{"compound": "monoclinic B6Ba3F2O11", "space_group": "P21, No. 4", "method": "DFT (r2SCAN)", "remark": "signs depend on the cell's orientation", "piezoelectric stress coefficient (e34) [C/m²]": -0.18, "piezoelectric stress coefficient (e36) [C/m²]": -0.03}
{"compound": "orthorhombic GaNO2Zn2", "space_group": "Cmc21, No. 36", "system": "valence-band holes", "method": "HSE06 + SOC", "Seebeck coefficient at 600 K (doping 1e+18 per cm³) [μV/K]": 736, "Seebeck coefficient at 600 K (doping 1e+19 per cm³) [μV/K]": 538, "Seebeck coefficient at 600 K (doping 1e+20 per cm³) [μV/K]": 343, "Seebeck coefficient at 600 K (doping 1e+21 per cm³) [μV/K]": 171}
{"compound": "rhombohedral Br6Ga2InY", "space_group": "R3, No. 146", "method": "r2SCAN+rVV10", "distance to the next valence band [eV]": 0.25}
{"compound": "NaCo(SO4)2", "space_group": "C2/m", "method": "r2SCAN+U", "nearest neighbours (S–O) [Å]": 1.44, "nearest neighbours (Co–O) [Å]": 1.94, "nearest neighbours (Na–O) [Å]": 2.37}
{"compound": "triclinic FeO24P6Sb2V3", "space_group": "P1, No. 1", "method": "r2SCAN+U", "mean Bader basin volume (Fe) [Å³]": 7.7, "mean Bader basin volume (V) [Å³]": 8.0, "mean Bader basin volume (Sb) [Å³]": 20.1, "mean Bader basin volume (P) [Å³]": 2.8, "mean Bader basin volume (O) [Å³]": 15.7}
{"compound": "Re(0001)/Si3N4(0001) (β-silicon nitride structure)", "method": "r2SCAN+rVV10 with HSE06 band edges", "electron barrier [eV]": 3.94}
{"compound": "orthorhombic Au2V(001) surface", "space_group": "Immm, No. 71", "system": "Au termination above V", "method": "DFT (r2SCAN)", "work function [eV]": 4.82}
{"compound": "hexagonal NdPdTl", "space_group": "P-62m, No. 189", "method": "DFT (r2SCAN)", "interband ε2 (3 eV)": 17, "interband ε2 (5 eV)": 6.6}
{"compound": "CuScSnS3", "space_group": "Cmc21", "method": "hybrid DFT (HSE06)", "computed band gap [eV]": 1.96}
{"compound": "cubic F3HgK", "space_group": "Pm-3m, No. 221", "system": "valence-band holes", "method": "HSE06 + SOC", "Seebeck coefficient at 600 K (doping 1e+18 per cm³) [μV/K]": 732, "Seebeck coefficient at 600 K (doping 1e+19 per cm³) [μV/K]": 533, "Seebeck coefficient at 600 K (doping 1e+20 per cm³) [μV/K]": 335, "Seebeck coefficient at 600 K (doping 1e+21 per cm³) [μV/K]": 138}
{"compound": "trigonal AcH2I", "space_group": "P-3m1, No. 164", "system": "O incorporated on the H sublattice", "method": "r2SCAN+rVV10, against HSE06's band edges", "defect's donor level, below the conduction-band bottom [eV]": 2.04, "defect's acceptor level, above the valence-band top [eV]": 1.48, "defect's deepest level, from the nearer band edge [eV]": 1.48}
{"compound": "SiO2", "space_group": "C2/m", "method": "DFT (r2SCAN)", "shear modulus [GPa]": 19.3, "Young's modulus [GPa]": 49.5, "Poisson ratio": 0.29, "density [g/cm³]": 1.68, "hydrostatic bulk modulus [GPa]": 35.7, "universal anisotropy index": 2.1, "expt.": "SiO2 (amorphous): Young's modulus = 73 GPa (bulk), Poisson's ratio = 0.17, bulk modulus = 38 GPa (293 K); SiO2 (amorphous, fused quartz fiber): density = 2.2 g/cm³; SiO2 (amorphous, vitreous silica): shear modulus = 31.1 GPa (298 K)"}